DFT results

compound  symmetry  theory  result
LiBa2Sb  #225  r2SCAN+rVV10  volume of the conventional unit cell (Z = 4) 590.4 Å³; volume per atom 36.90 Å³
lanthanum silver oxysulfide  #129  r²SCAN  volume of the conventional unit cell 150.6 Å³; number of atoms in the cell 8; volume per atom 18.83 Å³
Y5Pt3  #193  r²SCAN  volume of the conventional unit cell 383.0 Å³; number of atoms in the cell 16; volume per atom 23.94 Å³
BaSr3La2O6  #5  MACE-MPA-0 (machine-learned potential)  volume of the conventional unit cell 450.6 Å³; number of formula units Z 2
B2NP  #160  r²SCAN  volume of the conventional unit cell (hexagonal axes) 210.1 Å³; number of atoms in the cell 24; volume per atom 8.754 Å³
Sc2Sn  Pnma  GGA-PBE  volume of the conventional unit cell (12 atoms) 277.7 Å³; volume per atom 23.14 Å³
RhPtGa4  #141  r²SCAN  volume of the conventional unit cell (Z = 4) 409.0 Å³; volume per atom 17.04 Å³
Ca3PSb  #25  r2SCAN+D3(BJ)  volume of the conventional unit cell 170.6 Å³; number of atoms in the cell 5